DFT results

According to r2SCAN, orthorhombic LaYO<sub>3</sub> [Imma, No. 74] has a percentage change in lattice constant a for a volume change of 1% of 0.39, an axial strain ε<sub>b</sub> (%) at a volume strain of 1% of 0.48 and a percentage lattice strain Δc/c at 1% volume dilatation of 0.13. At the r2SCAN level, tetragonal CaNiGa [P4/nmm, No. 129] shows an imaginary part of the interband dielectric function at 0.5 eV of 41, an imaginary part of the interband dielectric function at 0.75 eV of 26, an imaginary part of the interband dielectric function at 1 eV of 27, an imaginary part of the interband dielectric function at 1.25 eV of 17, an imaginary part of the interband dielectric function at 1.5 eV of 16 and an imaginary part of the interband dielectric function at 2 eV of 11.